First-principles data

## Rb₄Y₃PaSe₈ (space group #166)
r2SCAN+rVV10 results
m(Pa): 1.30 Bohr magnetons

## HgCrNpO₆ (space group #15)
r2SCAN results
m(Cr): 1.61 Bohr magnetons
m(Np): 1.03 Bohr magnetons

## VNi₇ (space group #187)
r2SCAN results
m(V): -0.39 Bohr magnetons

## TiCoPt6 (space group P4/mmm)
r2SCAN results
m(Co): 2.38 Bohr magnetons

## Rb₄La₃CeO₈ (space group #166)
r2SCAN+U results
m(Ce): 0.93 Bohr magnetons

## Np₂Se₅ (space group #137)
r2SCAN results
m(Np): 3.48 Bohr magnetons

## NbNi₂Pt₈ (space group #12)
r2SCAN results
m(Nb): -0.07 Bohr magnetons
m(Ni): 0.97 Bohr magnetons

## Y3ZrS6 (space group R-3)
r2SCAN results
m(Y): 0.03 Bohr magnetons

## BaCo4As12 (space group Im-3)
r2SCAN results
m(Co): 0.57 Bohr magnetons

## Sr3NiScO6 (space group C2/c)
r2SCAN+U results
m(Ni): 0.97 Bohr magnetons

## K₄CeBi₃S₈ (space group #166)
r2SCAN+rVV10 results
m(Ce): 0.99 Bohr magnetons

## TiVNi₆ (space group #187)
r2SCAN results
m(V): 0.59 Bohr magnetons

## AgV(SO₄)₂ (space group #12)
r2SCAN+U results
m(V): 1.58 Bohr magnetons

## YZr (space group Pbcm)
r2SCAN results
m(Y): 0.12 Bohr magnetons
m(Zr): -0.05 Bohr magnetons

## K₂InUBr₆ (space group #12)
r2SCAN+U results
m(U): 2.78 Bohr magnetons

## BaVNiP2 (space group I-4m2)
r2SCAN results
m(V): 1.18 Bohr magnetons
m(Ni): -0.22 Bohr magnetons
m(P): -0.07 Bohr magnetons

## TiV2Al (space group F-43m)
r2SCAN results
m(Ti): -0.52 Bohr magnetons

## Fe₂TaS₃ (space group #11)
r2SCAN+rVV10 results
m(Ta): -0.31 Bohr magnetons

## NiPd₆Pt₂ (space group #12)
r2SCAN results
m(Ni): 1.26 Bohr magnetons
m(Pt): 0.35 Bohr magnetons

## NiPt₃ (space group #59)
r2SCAN results
m(Ni): 1.03 Bohr magnetons

## NaLiNi(PO4)F (space group P21/c)
r2SCAN+U results
m(Ni): 1.73 Bohr magnetons
m(F): 0.06 Bohr magnetons

## NiVSe4 (space group Cm)
r2SCAN+rVV10 results
m(Ni): 0.34 Bohr magnetons
m(V): 1.27 Bohr magnetons

## Ba₆AuN (space group #162)
r2SCAN+rVV10 results
m(Ba): 0.04 Bohr magnetons
m(Au): 0.06 Bohr magnetons
m(N): 0.03 Bohr magnetons

## Ba₃Pu₂MoO₉ (space group #7)
r2SCAN+U results
m(Mo): -1.09 Bohr magnetons

## HfMn₂Co₉ (space group #166)
r2SCAN results
m(Hf): -0.38 Bohr magnetons
m(Mn): 3.78 Bohr magnetons

## Hf3CoN (space group Cmcm)
r2SCAN results
m(Co): 0.98 Bohr magnetons

## TlBa₂MnCl₈ (space group #2)
r2SCAN+U+rVV10 results
m(Mn): 3.78 Bohr magnetons

## CuMg₁₄VO₁₆ (space group #47)
r2SCAN+U results
m(Cu): 0.32 Bohr magnetons
m(V): 1.82 Bohr magnetons

## Ni₃OF₅ (space group #10)
r2SCAN+U results
m(O): 0.80 Bohr magnetons

## Tl₄CaPu₃O₁₂ (space group #229)
r2SCAN+U results
m(Pu): 1.99 Bohr magnetons

## Co₈Pd (space group #139)
r2SCAN results
m(Pd): 0.31 Bohr magnetons

## Li₂AmF₆ (space group #162)
r2SCAN results
m(Am): 4.54 Bohr magnetons